First-principles data

[r2SCAN+rVV10 with HSE06 band edges] Pnma SnS(100) on P42/mnm SnO2(110): E_v(SnS) - E_v(SnO2) = 2.62 eV, E_c(SnS) - E_c(SnO2) = 1.00 eV
[r2SCAN+SOC] Ba2 Cr2 La1 O8 Ta1 [P4/mmm, tetragonal]: MAE/V = 0.41 MJ/m³, magnetocrystalline anisotropy energy = 0.24 meV per magnetic atom
[PET-MAD-S 1.6 (machine-learned potential)] Pt4 Ti3 [I4/mmm, tetragonal], -0.8% uniaxial deformation along [100]: strain-induced change in total energy = 0.114 meV per atom, uniaxial stress (tension positive) = -0.267 GPa
[HSE] Ag1 Al1 Cl6 Mg1 [P-31c, trigonal]: theoretical smallest valence-to-conduction band separation at the same k-point = 4.68 eV, theoretical band gap in the presence of spin-orbit coupling = 4.64 eV
[r²SCAN] Au4 Ge3 In1 La2 [P-4m2, tetragonal]: La 5d partial density of states at the Fermi level per eV per La atom = 0.58, La 4f partial density of states at the Fermi level per eV per La atom = 0.11, Au 5d partial density of states at the Fermi level per eV per Au atom = 0.10, In 5s partial density of states at the Fermi level per eV per In atom = 0.078, In 5p partial density of states at the Fermi level per eV per In atom = 0.31, Ge 4s partial density of states at the Fermi level per eV per Ge atom = 0.038
[GGA-PBEsol] In3 Li1 Sc3 Si2 [P-62m, hexagonal]: minimum optical phonon frequency ω_min at the Γ point (imaginary modes negative) = 96.18 cm^-1, ρ_ab (phonon-limited, 300 K) = 39.24 micro-ohm cm, phonon contribution to the c-axis resistivity at room temperature = 34.94 micro-ohm cm, EPC constant λ = 0.372, electron MFP at room temperature = 5.359 nm
[r²SCAN] Al3 Hf1 Ir2 [Pmc2_1, orthorhombic]: ratio of absorption cross-section to particle volume for a small sphere suspended in water at wavelengths of 400 to 700 nm = 11 μm²/μm³, ratio of absorption cross-section to particle volume for a small sphere suspended in water at wavelengths of 700 to 1350 nm = 5.2 μm²/μm³
[HSE] Na2AgF3 [Immm]: theoretical lowest direct bandgap = 4.203 eV
[r²SCAN] Ca8 N4 Se1 [F-43m, cubic], temperature: 300 K: lattice component of thermal conductivity (κ_l) = 1.9 W/(m·K), phonon thermal conductivity of the isotopically pure crystal = 1.9 W/(m·K), lattice thermal conductivity at a grain size of 100 nm = 1.4 W/(m·K), lattice thermal diffusivity α_L = 1.2 mm²/s, isochoric heat capacity per unit volume = 1.59 MJ/(m³ K), heat-capacity-weighted anharmonic phonon linewidth as a percentage of frequency = 4.3
[HSE] C4H7N3O2S [P2/c, monoclinic]: theoretical band gap = 4.19 eV
[HSE] BiHfTaO6 [Pna21]: formation enthalpy = -2.69 eV/atom
[r²SCAN] Au1 In1 [I4_1/amd, tetragonal] (remark: doubtful): ⟨v_F⟩ = 10.66 10⁵ m/s
[r2SCAN+rVV10] FeCo(110)/LaGaO3(001), fit 2 (remark: this method failed a lab check: work of separation): separation work = 1.77 J/m²
[r²SCAN] Ag2 Mg1 Zn2 [P4/mbm, tetragonal]: closest Zn–Zn contact distance = 2.57 Å, d_NN(Ag–Zn) = 2.61 Å, d_NN(Mg–Zn) = 2.92 Å
[r2SCAN+rVV10] Al2 Cs1 Rb1 Te4 [C2/c, monoclinic]: V/N = 38.0 Å^3/atom
[r²SCAN] Mg2MoRh5B2 [P4/mbm]: CIELAB lightness = 77, a* value = -1, CIE 1976 b* coordinate = -4, colour coordinate C* (CIELAB) = 4
[r2SCAN and r2SCAN+rVV10] Ba2GeS4 [Pnma]: static dielectric constant κ = 15.4
[HSE] C2 Cr1 Na1 O6 [R-3, rhombohedral]: magnitude of the largest Cr magnetic moment within atomic spheres = 2.49 Bohr magnetons
[GGA-PBEsol] Ir5 Li3 Ni1 Zn1 [Cm, monoclinic]: V/N = 13.1 Å^3/atom
[r2SCAN+rVV10] SrAl4O7(001)/PbPo(110): d_min (film–substrate) = 2.29 Å
[r²SCAN] Ba1 In2 Mg1 Zn1 [I-4m2, tetragonal]: unscreened Drude plasma energy = 4.75 eV, minimum Drude plasma frequency over polarization directions = 4.58 eV, first (lowest) plasmon energy = 10.53 eV, −ε_1/ε_2 at 633 nm = 0.01, solar absorptance at zero transmittance = 42 %, T_vis of a 10 nm film = 23 %
[GGA-PBEsol] Ba4AsTe3 [Pm-3m]: formation enthalpy = -1.50 eV/atom
[r²SCAN] film of LaZn on InAlAs2(001): interfacial energy = -1.69 J/m²
[r2SCAN+rVV10] RbMgZnBr5 [C2/c]: splitting of the top two valence bands = 0.00 eV
[GGA-PBEsol] Co3 Fe2 Ge1 [P-3m1, trigonal], -3% uniaxial deformation along [0001]: minimum optical phonon frequency ω_min at the Γ point (imaginary modes negative) = 155.1 cm^-1
[PET-OMAD-S (machine-learned potential)] Nb1 Si4 Ti1(1 1 0) surface [F222, orthorhombic], 8.3 Å slab: surface energy = 2.53 J/m²
[r2SCAN+rVV10] CoPd2Te6 [P-31m]: resistivity–mean free path product along the worst axis = 25.4 ×10⁻¹⁶ Ω m²
[GGA-PBEsol] Al1 As4 Ga2 In1 [Pmm2, orthorhombic], (100) plane strained biaxially by +0.8%: minimum optical phonon frequency ω_min at the Γ point (imaginary modes negative) = 52.39 cm^-1
[r²SCAN] Ir1 O4 Rh1 [Cmmm, orthorhombic]: number of 4d electrons per rhodium atom in filled states = 7.1, Rh 4d-band center vs. E_F (occupied states) = -3.38 eV, number of 5d electrons per iridium atom in filled states = 6.6, Ir 5d-band center vs. E_F (occupied states) = -4.13 eV, number of 2p electrons per oxygen atom in filled states = 4.8, O 2p-band center vs. E_F (occupied states) = -5.13 eV
[r2SCAN+rVV10] Pb2 S8 Zr3 [C2/m, monoclinic]: n-type DOS effective mass = 0.83 m_0, conduction band effective density of states N_c at room temperature = 1.9e+19 cm⁻³, gap to the next-higher conduction band = 0.37 eV, effective mass of holes = 0.66 m_0, valence-band density-of-states effective mass = 1.0 m_0, valence band effective density of states N_v at room temperature = 2.7e+19 cm⁻³
[WC] Ag1 Ge1 Zr1 [I4/mmm, tetragonal]: theoretical band gap = 0.00 eV
[r²SCAN] Au4 Hf3 [I4/mmm, tetragonal]: B_0 = 161 GPa